Q: What does r²SCAN give for MnNiPt3 (Cmcm)?
A: The resistivity × MFP, worst axis is 25.0 ×10⁻¹⁶ Ω m².

Task: estimate the r²SCAN result for Ba₂PdZn₄Si₃ (No. 115).
Answer: resistivity × MFP, worst axis 86.4 ×10⁻¹⁶ Ω m²